Calculations on tetragonal Be$_{2}$SeTe (#122) with DFT (r2SCAN) yield a specific heat at 300 K of 0.366 J/(g K).